Calculated properties

1. Mg4FeO5 (space group P-1): r2SCAN+U and HSE06 highest longitudinal-optic (LO) polar mode frequency 708 1/cm
2. Ag2InSiTe4 (space group Fmm2): r2SCAN+rVV10 free-carrier plasma energy without interband screening 2.80 eV, smallest principal Drude plasma energy ħω_p 1.03 eV, lowest plasmon energy 13.64 eV, threshold photon energy ħω_ib for interband absorption 0.98 eV, solar absorptance at zero transmittance 67 %, T_vis of a 10 nm film 60 %